According to r2SCAN+rVV10, rhombohedral Ga2TeSe (R3m) has a unit-cell volume (hexagonal axes) of 331.0 Å³, a number of formula units Z of 3 and a volume per atom of 27.59 Å³.
At the r²SCAN level, tetragonal Sr2MgMn2P2O2 (I-4m2) shows a volume of the conventional unit cell (Z = 2) of 312.8 Å³.
According to PET-OMAD-S (machine-learned potential), cubic NaI (Fm-3m) has a unit cell volume of 263.2 Å³ and a number of formula units Z of 4.
At the r²SCAN level, hexagonal HoPtAs (P63/mmc) shows a volume of the unit cell of 238.0 Å³ and a number of atoms in the cell of 12.
According to r²SCAN, tetragonal KSbF6 (P42/mcm) has a conventional cell volume (16 atoms) of 265.9 Å³.
At the r²SCAN level, orthorhombic Ba2NiRhSn4 (Amm2) shows a volume of the unit cell (16 atoms) of 422.9 Å³.
At the GGA-PBEsol level, hexagonal SrMgZn (P-6m2) shows a volume of the unit cell of 84.22 Å³, a number of formula units Z of 1 and a volume per atom of 28.07 Å³.
At the vdW-DF-cx level, cubic CuSe (Fm-3m) shows a unit-cell volume of 136.5 Å³, a number of atoms in the cell of 8 and a volume per atom of 17.06 Å³.
According to HSE, ScPt2Zn (I4/mmm) has a unit-cell volume of 125.5 Å³, a number of formula units Z of 2 and a volume per atom of 15.69 Å³.
At the HSE level, tetragonal Ba2AsH (P4/nmm) shows a cell volume of 229.2 Å³, a number of atoms in the cell of 8 and a volume per atom of 28.65 Å³.
According to HSE, Ba2ReO4 (I4/mmm) has a unit cell volume (14 atoms) of 216.7 Å³.
At the HSE06+D3 level, HfGeS3 (P21/m) shows a cell volume V of 210.8 Å³ and a number of atoms in the cell of 10.